Simulation summary

| Crystal | Space group | Theory | Result |
|---|---|---|---|
| RaCN2 | I4/mcm | r2SCAN+rVV10 | unit cell volume 277.4 Å³; number of atoms in the cell 16 |
| LiAlSe2 | R-3m | SCAN | unit cell volume (hexagonal axes) 224.0 Å³; number of atoms in the cell 12 |
| TiWCoCu | Pmmm | HSE06 | unit cell volume 52.55 Å³; number of formula units Z 1; volume per atom 13.14 Å³ |
| GaAlNSb | P3m1 | PET-OMAD-S (machine-learned potential) | volume of the conventional unit cell 70.18 Å³; number of formula units Z 1; volume per atom 17.54 Å³ |
| Si3P4 | P63/m | BEEF-vdW | unit cell volume 304.4 Å³; number of atoms in the cell 14 |
| eta-TiNi₃ | P6₃/mmc | PBEsol | conventional cell volume (16 atoms) 180.1 Å³ |
| MgMoOs₂ | Fm3̄m | r2SCAN+rVV10 | conventional cell volume (16 atoms) 233.6 Å³ |
| La₂Cu₂P₃ | C2/m | r2SCAN | volume of the unit cell 569.5 Å³; number of atoms in the cell 28 |
| Ra₂AuInO₄ | P4/mmm | PBEsol+SOC | conventional cell volume 149.8 Å³; number of formula units Z 1; volume per atom 18.73 Å³ |
| Cs3RhF6 | R-3 | optB88-vdW | unit cell volume (hexagonal axes, 30 atoms) 636.8 Å³ |
| CrN | P-6m2 | PBE | cell volume (2 atoms) 16.16 Å³ |
| MnFeSi5 | Pm | r2SCAN | unit cell volume 367.1 Å³; number of atoms in the cell 28; volume per atom 13.11 Å³ |
| BaPbTi₂O₆ | Pmm2 | r2SCAN | unit cell volume (Z = 1) 129.8 Å³ |
| In₂Ga₂AlP₅ | Imm2 | PET-OMat-S (machine-learned potential) | unit cell volume 459.4 Å³; number of atoms in the cell 20 |
| Zr₂TaSi₂ | Immm | r2SCAN | conventional cell volume (10 atoms) 179.7 Å³; volume per atom 17.97 Å³ |
| Cr₂F₇ | P1̄ | r2SCAN | cell volume (18 atoms) 205.6 Å³ |